We ran r²SCAN on N3NiZr2 in P21/m (remark: the magnetic order is undecided) and found that its total magnetic moment per formula unit is 1.00 μB.
We ran r²SCAN on Hg3Se4Tl2 in C2/c and found that its total magnetic moment is 0.00 μB per formula unit.